DFT results

formula	space group	system	method	remark	result
tetragonal MoO₂(101)/TiGe₂(001) interface	-	-	r2SCAN+rVV10	-	W_sep 2.22 J/m^2; smallest cross-interface atomic separation 1.88 Å
AuCu3-type ScGa₃ (100)	-	ScGa termination above 2 Ga and, on the other side, 2 Ga termination above ScGa	DFT (r2SCAN)	-	mean specific surface energy 1.07 J/m^2; average isotropic surface stress (positive = tensile) 2.3 N/m
YHf2P3	Immm	-	DFT (r2SCAN)	-	unscreened Drude ħω_p 5.52 eV; lowest of the three principal unscreened plasma energies 4.98 eV; position of the lowest plasmon resonance 18.60 eV; solar absorptance of an opaque sample 47 %; visible light transmittance of a 10 nm film 49 %; hyperbolic bandwidth 0.00 eV
YZr₂Ga₄	I4/mmm, no. 139	-	DFT (r2SCAN)	-	imaginary part of the interband dielectric function at 3 eV 13; imaginary part of the interband dielectric function at 5 eV 10
TaFeGe	Pnma, no. 62	-	DFT (r2SCAN)	-	single-crystal elastic constant C44 99.4 GPa; single-crystal elastic constant C55 76.5 GPa; single-crystal elastic constant C66 157 GPa
Ca₂Ir₃Al	P6₃/mmc, no. 194	-	DFT (r2SCAN)	-	cell volume per atom 17.7 A^3/atom
2H-MoS2	P63/mmc	Cl on S's site next to a vacancy of S	DFT (r2SCAN)	-	E_bind (energy cost of separating the pair) for Cl_S⁺¹ + Vac_S⁻¹ -> (Cl_S-Vac_S)⁰ 0.53 eV; E_bind (energy cost of separating the pair) for Cl_S⁰ + Vac_S⁻¹ -> (Cl_S-Vac_S)⁻¹ 0.49 eV
PrIrP	I41md	(001) surface, ending in Pr over Ir	DFT (r2SCAN)	-	WF 2.37 eV
Hf₂MnCo (001)	P4/mmm, no. 123	Mn termination above Hf and, on the other side, Hf termination above Co	DFT (r2SCAN)	-	mean specific surface energy 1.82 J/m^2; average isotropic surface stress (positive = tensile) 2.5 N/m
MnIr2	Pnma	-	DFT (r2SCAN)	-	electric field gradient Vzz at Mn -0.60 ×10²¹ V/m²; unsigned quadrupole coupling constant (QCC) of Mn 4.82 MHz; maximum manganese nuclear quadrupole resonance (NQR) frequency 1.43 MHz
Ba₃NF₃	P2₁/m, no. 11	C_N, assuming phase equilibrium with the bulk decomposition products	r2SCAN with HSE06 band edges	-	defect formation energy of the +1 charge state for EF at the valence band edge 3.36 eV; defect formation energy of the 0 charge state for EF at the valence band edge 4.32 eV; defect formation energy of the -1 charge state for EF at the valence band edge 6.00 eV
RbCO₃	R-3c, no. 167	(11-20) biaxial strain, ε = -2.4%	DFT (r2SCAN)	doubtful: the result may have an error that comes from the set-up or the analysis; without LO-TO splitting	highest optical phonon frequency at Γ 1445 cm⁻¹
GeSbTe₃ (0001)	R-3, no. 148	3 Te termination above Ge, from the bulk band edges	hybrid DFT (HSE06)	-	surface electron affinity χ 4.27 eV
Ca₄SbTe₃	Pm-3m, no. 221	-	r2SCAN+rVV10	-	imaginary part of the interband dielectric function at 3 eV 2.8; imaginary part of the interband dielectric function at 5 eV 9.1
LaH₂/N-terminated diamond(001) contact	-	-	r2SCAN with HSE06 band edges	this method failed its lab check	electron Schottky barrier 3.34 eV; hole Schottky barrier 1.95 eV
Cd₀.₁₂₅Zn₀.₈₇₅GeAs₂	I-42d, no. 122	random mixed crystal	r2SCAN+rVV10	-	cell volume per atom 22.6 A^3/atom
apatite-type strontium fluorovanadate	-	neutral Va_O, 12i, frac. coords. 0.09 0.34 0.57, μ_O at the O-rich limit	DFT (r2SCAN)	-	unrelaxed defect formation energy 5.81 eV; net moment change 0.0 μ_B
RuPb2	P4/mmm	-	PBEsol+DMFT	-	largest lasting magnetic moment of any d shell in the paramagnetic regime 0.153 μ_B; largest instantaneous d-shell magnetic moment 1.490 μ_B; quasiparticle mass enhancement factor m*/mb 1.125
Na2PuO4	Pbam	-	DFT (r2SCAN)	-	effective valence band density of states (300 K) 7.8e+20 per cm³; energy separation to the next valence band of the same spin 0.00 eV; ΔE to VB top of opposite spin 0.78 eV
Al₃.₅Ni₀.₅C₃	R-3m, no. 166	random mixed crystal	DFT (r2SCAN)	-	alloy formation energy relative to the end members 88.0 meV per atom; regular-solution interaction parameter 1.407 eV per shared site; net spin moment ms 0.07 μ_B/atom; mass per unit volume 3.34 g/cc; (V − V_Vegard)/V_Vegard 1.0 %
Ca2NiSi	Pnma	-	DFT (r2SCAN)	-	net magnetization 0.00 μ_B/atom
Cs₂SrCdI₆	I4/m, no. 87	-	hybrid DFT (HSE06)	-	computed minimum direct band gap 3.38 eV
Pb3TcO6	Cmc21	-	r2SCAN+rVV10	-	largest magnetic moment from the spin density integrated over an atomic sphere 0.40 μ_B; energy of the lowest competing magnetic order relative to the lowest altermagnetic order -3.6 meV per magnetic atom
low clinoenstatite magnesium metasilicate	-	Pr_Mg, on the 4e position, fractional coordinates 0.24, 0.01, 0.46	r2SCAN with HSE06 band edges	-	number of unpaired electrons outside 4f shells in charge state +1 0.00; number of unpaired electrons outside 4f shells in charge state 0 1; number of unpaired electrons outside 4f shells in charge state -1 0.00